r²SCAN gives Ta4W3As2 (I4/mmm) an average surface energy γ_avg of the Wulff particle of 0.56 J/m^2, an area fraction of the dominant facet family in the Wulff shape of 83 %, an ECS flatness of 9.68, an elongation of the equilibrium crystal habit of 1 and a particle sphericity from the Wulff construction of 0.45.
r²SCAN predicts that V3Co20B6(100) (Fm-3m) (terminated by a half layer of V over B) has an average surface stress (fxx + fyy)/2 (positive in tension) of 1.6 N/m.
r²SCAN predicts that NiTi3S6(11-26) (R-3) (terminated by 3 S over NiTi3) has a sphere-integrated magnetic moment of the topmost nickel atoms of 0.01 μB and a sphere-integrated magnetic moment of the topmost titanium atoms of 0.04 μB.
r2SCAN+rVV10 predicts that Fr2Rh3Se4 (Fmmm) has a Rh 4d orbital occupancy per atom of 8.1, a centre of gravity of the occupied Rh 4d states with respect to the top of the valence band of -2.09 eV, a Se 4p orbital occupancy per atom of 4.5 and a centre of gravity of the occupied Se 4p states with respect to the top of the valence band of -3.22 eV.
r²SCAN gives MAB phase Mn2AlB2 a total magnetic moment per atom of 0.0 μB/atom.
r2SCAN+SOC predicts that FeNiIr6 (P4/mmm) has a Fe orbital moment for magnetization along the a axis of 0.073 μB.
r²SCAN predicts that Ti4SiN3 (P63/mmc) has a Re(ε) at 633 nm of -11 and an imaginary dielectric function ε2(633 nm) of 24.
r²SCAN gives PrNHCl (P63mc) (remark: 4f levels left out) a convex hull distance ΔE_hull of 0.0 meV/atom and a mass density of 4.39 g/cm3.
GW (G₀W₀@HSE06) gives TiMo6Se8 (P-1) (start: HSE06) a computed electronic band gap of 0.2 eV.
HSE06 predicts that MgSnAsP (Cc) has a computed electronic band gap of 1.6 eV.
r2SCAN+rVV10 gives Ba2SrCaSb2O (Immm) an electron effective mass along [100] of 0.15 m_e, a me* along b of 0.16 m_e and an electron effective mass along c of 1.1 m_e.
r2SCAN+rVV10 with HSE06 band edges gives interstitial H in rhombohedral BiI3 (R-3) (in the growth that favours it most) (remark: further charges may be stable) a defect formation energy of the +1 charge state for EF at the valence band edge of 0.17 eV and a defect formation energy of the -1 charge state for EF at the valence band edge of 3.88 eV.